Computed values

formula & space group & case & functional & remark & result \\
\hline
triclinic Zn3Sb2P4 & P-1 & treated as non-magnetic & r2SCAN+rVV10 & - & crystal density 4.48 g/cm3; E_coh 2.93 eV/atom \\
orthorhombic VZrHfN3 & Imm2 & - & r2SCAN meta-GGA & - & net magnetization 0.37 Bohr magnetons per atom \\
monoclinic Cu3O2F2 & P2_1/c & - & r2SCAN meta-GGA & - & energy above the ground-state hull 43 meV atom⁻¹; E_coh 3.92 eV/atom; crystal density 5.43 g/cm3 \\
orthorhombic AuCuPdMg & Pmmm & - & r2SCAN meta-GGA & - & B_0 134 GPa \\
tetragonal Ni3FeTi8 & P4/mmm & - & r2SCAN meta-GGA & - & ΔH_f -0.23 eV/atom \\
Lu5Si3 in contact with Si(001), with B segregation & - & - & r2SCAN with HSE06 band edges & this method failed its lab check & E_c − E_F at the interface 0.27 eV; E_F − E_v at the interface 0.85 eV \\
Ni3Si on AlSb(001) & - & - & r2SCAN meta-GGA & - & specific interface energy γ_i 1.07 J/m2 \\
BiScS2 & R-3m & - & r2SCAN meta-GGA & - & N(E_F) 0.14 per eV per atom \\
K3LaSi2O7 & P63/mmc & - & r2SCAN shifted to the HSE06 gap & - & absorption threshold for vertical transitions at α = 1 μm⁻¹ 6.40 eV; calculated E_onset − E_g 1.35 eV; absorption threshold for vertical transitions at α = 10 μm⁻¹ 7.16 eV; direct absorption coefficient at 589 nm 0.00 per μm; ideal solar cell efficiency η (thickness L = 0.5 μm, direct absorption) 0.0 % \\
tetragonal AlGaPd2Co2Mn2 & P-4m2 & - & r2SCAN meta-GGA & - & B_0 159 GPa \\
rhombohedral Rh6SrSe8 & R-3 & - & r2SCAN meta-GGA & - & L* 75; CIE a* -2; CIELAB yellow-blue coordinate b* 4; CIE 1976 a,b chroma 5 \\
orthorhombic Ta2Sr2O7 & Cmc2_1 & - & r2SCAN meta-GGA & - & energy above the ground-state hull 0.0 meV atom⁻¹; E_coh 6.91 eV/atom; crystal density 7.00 g/cm3; spin-orbit-corrected formation energy per atom -3.328 eV/atom \\
tetragonal Sn4S5 & I4/m & (130) facet & r2SCAN+rVV10 & - & surface energy 0.33 J/m2 \\
orthorhombic GaPt3Ba2 & Pmm2 & - & HSE06 hybrid DFT & - & θ_D from elastic constants 175.5 K \\
tetragonal Ni4P3O12 & I-42d & - & r2SCAN+U & - & volume 10.2 Å3/atom \\
orthorhombic IrSc2Y & Cmcm & - & r2SCAN meta-GGA & - & Sc–Ir nearest-neighbor distance 2.71 Å; Y–Ir nearest-neighbor distance 2.95 Å \\
hexagonal InNbTiC & P-6m2 & - & r2SCAN meta-GGA & - & ΔH_f -0.68 eV/atom \\
rhombohedral ordered Mg0.8Zn0.2Se & R3m & valence-band holes & HSE06+SOC & - & (PF/τ)_max (300 K) 2.6 ×10¹⁰ W/(m K² s); (PF/τ)_max (900 K) 21 ×10¹⁰ W/(m K² s) \\
monoclinic PuPtCa2O6 & C2/m & - & r2SCAN+U & - & E_VBM − E_VBM(opposite spin) 0.22 eV; spin splitting between the conduction band edges 1.52 eV \\
RuB & Immm & - & r2SCAN meta-GGA & - & Drude plasma energy ħΩ_p 5.89 eV; r.m.s. Fermi speed 6.84 ×10⁵ m/s; figure of merit ρ_0λ 9.98 ×10⁻¹⁶ Ω m²; minimum plasma energy ħω_p 3.28 eV; Drude plasma energy (maximum over directions) 6.96 eV; ρλ product along the best axis 6.77 ×10⁻¹⁶ Ω m² \\
SrIn6Sn2 & P4/mmm & - & r2SCAN meta-GGA & - & shortest Sn–Sn bond length 2.95 Å; In–Sn nearest-neighbor distance 3.09 Å; shortest In–In bond length 3.25 Å; Sr–Sn nearest-neighbor distance 3.57 Å \\
26.7Nb2O5–26La2O3–47.3ZrO2 glass (mol%) & - & - & r2SCAN+rVV10 & a learned potential made the glass & k_min(300 K) in the Cahill-Pohl model 0.86 W/mK; Cahill-Pohl lower limit to the thermal conductivity at high T 0.95 W/mK; longitudinal sound velocity 4.93 km s⁻¹; transverse elastic wave velocity 2.49 km s⁻¹ \\
monoclinic Be2RbP3O10 & C2/c & Rb_{i} & r2SCAN with HSE06 band edges & further charges may be stable & no. of unpaired e⁻ (charge +1) 0.00; no. of unpaired e⁻ (charge 0) 1 \\
tetragonal PbZrBa2O6 & I4/m & - & DFT-LDA & - & conduction-band effective mass 0.38 m0 \\